formula, symmetry, system, theory, maximum power factor divided by relaxation time at 300 K [×10¹⁰ W/(m K² s)], maximum power factor divided by relaxation time at 600 K [×10¹⁰ W/(m K² s)], maximum power factor divided by relaxation time at 900 K [×10¹⁰ W/(m K² s)]
HgZnSe2, Cm, holes, HSE06 with spin–orbit coupling, 6.5, 22, 41